Computed values

formula  space group  theory  remark  result
Sc2PdCu  P4/mmm  MS-PBEl  -  unit cell volume (4 atoms) 70.81 Å³
GdVO4  I41/amd  PBEsol  -  cell volume V (Z = 4) 325.7 Å³
ScLi2  I4/mmm  PBEsol  -  unit cell volume 119.2 Å³; number of atoms in the cell 6; volume per atom 19.87 Å³
Al6HfLa5NO23Sc3Y  No. 5  HSE06  -  unit-cell volume (Z = 4) 2035 Å³
LiNaO8Ti4  No. 216  AM05  -  unit-cell volume 618.5 Å³; number of formula units Z 4
CsI3V  No. 194  r2SCAN  not the ground state  volume of the conventional unit cell (Z = 2) 405.9 Å³
Co6GaLu3Ni2  No. 194  PBE  -  unit cell volume 342.5 Å³; number of atoms in the cell 24
AgBi2K5  No. 166  r2SCAN+rVV10  -  volume of the conventional unit cell (hexagonal axes, 24 atoms) 915.1 Å³
In2OSc2  No. 166  r2SCAN  -  conventional cell volume (hexagonal axes) 281.2 Å³; number of formula units Z 3; volume per atom 18.75 Å³
hexagonal GaO3Y  No. 185  PBEsol  -  conventional cell volume 366.3 Å³; number of atoms in the cell 30; volume per atom 12.21 Å³
half-Heusler NaMgP  F-43m  r2SCANh  -  volume of the conventional unit cell (Z = 4) 252.1 Å³; volume per atom 21.01 Å³
Ca2InO6Sb  No. 123  PBEsol  -  unit cell volume (10 atoms) 132.7 Å³